DFT results

La$_{5}$Te$_{4}$I in R$\bar{3}$m, rhombohedral by DFT-r2SCAN => volume of the conventional unit cell (hexagonal axes, Z = 3) 1027 Å³
LaYO3 in C2/m by DFT-PBEsol => volume of the conventional unit cell 290.4 Å³, number of atoms in the cell 20